Computed values

PbRh2Ba2 (No. 71) by r2SCAN → cell volume V 276.5 Å³, number of formula units Z 2